DFT results

* orthorhombic CuPd6Ti2 in Fmmm: r²SCAN resistivity times mean free path along worst axis 31.3 ×10⁻¹⁶ Ω m²
* L12 Pt3Mg(1 1 1) surface, 9.0 Å thin film: HSE calculated band gap 0.00 eV